Computed values

orthorhombic Li$_{2}$CrO$_{3}$ in Immm by r²SCAN+U => mass density 3.91 g/cm³, energy above the convex hull of competing phases 61 meV per atom, total density of states (TDOS) at E$_{F}$ 0.27 per eV per atom
trigonal BaPb$_{2}$F$_{6}$ in P-31m by DFT-r2SCAN => average volume per atom 21.1 A^3/atom
ZnTe in F-43m, at 2 GPa by PBEsol on HSE06 bands + SOC => orientation-averaged electron mobility at 300 K 1548 cm2/V·s, hole mobility at 300 K averaged over x, y and z 201.9 cm2/V·s; vs experiment: ZnTe (F-43m) at ambient pressure: hole mobility 100 cm²/(V s) (298 K); ZnTe (zincblende, F-43m) at ambient pressure: electron mobility 340 cm²/(V s) (300 K, intrinsic)
orthorhombic rubidium perchlorate in Pnma by DFT-HSE06 => calculated smallest valence-to-conduction band separation at the same k-point 7.75 eV
rhombohedral KRhTe$_{2}$ in R3m by DFT-r2SCAN => average volume per atom 28.3 A^3/atom
cubic Ba$_{3}$InO$_{4}$F in P-43m by DFT-r2SCAN => mass density 5.51 g/cm³, energy above the convex hull of competing phases 63 meV per atom, E$_{coh}$ per atom 5.04 eV per atom
trigonal CSi$_{7}$ in P3m1, pressurized to 1.5 GPa by DFT-PBEsol => a 3.611 angstrom, c-axis length 12.16 angstrom, mass density 2.522 g/cm³, nearest-neighbor distance averaged over all atoms 2.168 angstrom, shortest Si nearest-neighbour distance 1.916 angstrom, maximum distance from Si to its first-shell neighbors 2.344 angstrom
tetragonal CdGeS$_{3}$ in I-42d by DFT-r2SCAN => calculated Kane energy E$_{P}$ of the lowest direct interband transition 2.38 eV
CdBeSSe in P3m1 by DFT-PBEsol => Θ$_{D}$ (elastic) 290.8 K
NaFeVO4 in I-4 by r²SCAN+rVV10 => mass density 3.38 g/cm³, E$_{coh}$ per atom 5.33 eV per atom
tetragonal Th$_{2}$GeON in I-4m2 by DFT-r2SCAN => E$_{f}$ -2.18 eV per atom
orthorhombic magnesium thioindate in Imma by DFT-PBE => mass density 4.17 g/cm³, energy above the convex hull of competing phases 93 meV per atom, E$_{coh}$ per atom 3.36 eV per atom; vs experiment: MgIn2S4 (spinel, Fd-3m): density 4.132 g/cm³ (X-ray density)
trigonal Sr$_{5}$Bi$_{2}$Te$_{2}$S$_{6}$ in P-3m1 by r²SCAN+rVV10 => magnetic moment 0.00 Bohr magnetons per atom
hexagonal KHgP in P6$_{3}$/mmc by a learned potential, Reuss's bound at 300 K, on a structure that the potential relaxed and DFT didn't => MLIP-predicted bulk modulus (Reuss average) at 300 K 28.4 GPa
gallium monophosphide, +1.5% (001) biaxial strain, out-of-plane dimension fixed by rSCAN (remark: doubtful: the k-points may have missed a band edge, or a crossing of bands) => effective mass of electrons 0.31 m₀; vs experiment: GaP (F-43m): electron mass 0.25 m_e (n-type, cyclotron mass, B along [100], pulsed-field cyclotron resonance)
2H-LiNbS$_{2}$ in P6$_{3}$/mmc by DFT (LDA) => effective mass of electrons 0.50 m₀